Within r2SCAN, Ga₂Si₂O₇ (space group P2₁/c) (temp. 600 K) is found to have a cutoff frequency for 50% of the phonon heat transport in 100 nm grains of 85 1/cm and a cutoff frequency for 90% of the phonon heat transport in 100 nm grains of 321 1/cm.

Within r2SCAN, CaLaGaO₄ (space group Pnma) (temp. 600 K) is found to have a cutoff frequency for 50% of the phonon heat transport in 100 nm grains of 67 1/cm and a cutoff frequency for 90% of the phonon heat transport in 100 nm grains of 204 1/cm.

Within r2SCAN, CaMg4S5 (space group C2/m) (at 600 K) is found to have a cutoff frequency for 50% of the phonon heat transport in 100 nm grains of 116 1/cm and a cutoff frequency for 90% of the phonon heat transport in 100 nm grains of 256 1/cm.

FeGeMoO₆ (space group P4₂nm) (temp. 300 K) was studied in r2SCAN+U, where its cutoff frequency for 50% of the phonon heat transport in 100 nm grains equals 119 1/cm and its cutoff frequency for 90% of the phonon heat transport in 100 nm grains equals 268 1/cm.

Zr₃Pd₃Sb₄ (space group I4̄3d) (temp. 300 K) was studied in r2SCAN, where its cutoff frequency for 50% of the phonon heat transport in 100 nm grains equals 49 1/cm and its cutoff frequency for 90% of the phonon heat transport in 100 nm grains equals 139 1/cm.

Within r2SCAN+rVV10, molybdenum sulfoselenide (space group P3̄m1) (temp. 600 K) is found to have a cutoff frequency for 50% of the phonon heat transport in 100 nm grains of 97 1/cm and a cutoff frequency for 90% of the phonon heat transport in 100 nm grains of 155 1/cm.

Na₅Eu₄Si₄O₁₆F (space group I4̄) (temp. 300 K) was studied in r2SCAN, where its cutoff frequency for 90% of the phonon heat transport in 100 nm grains equals 289 1/cm.

Within r2SCAN+U, CeH₂CP₂O₆ (space group C2/m) (temp. 300 K) is found to have a cutoff frequency for 50% of the phonon heat transport in 100 nm grains of 61 1/cm and a cutoff frequency for 90% of the phonon heat transport in 100 nm grains of 188 1/cm.